First-principles data

According to MACE-MPA-0 (machine-learned potential), pyrochlore Nd₂Zr₂O₇ has a formation enthalpy of -3.6 eV/atom. In the lab, it shows a formation enthalpy of -967.24 kcal/mol (298 K).